First-principles data

Formula & Space group & System & Functional & HSE06 κ$_{ph}$(300 K) along the crystallographic c axis from the Peierls–Boltzmann equation [W m⁻¹ K⁻¹] \\
\hline
AgZn$_2$InS$_4$ & I$\bar{4}$, #82 & temperature: 300, grain: 20 & HSE06 & 4.95 \\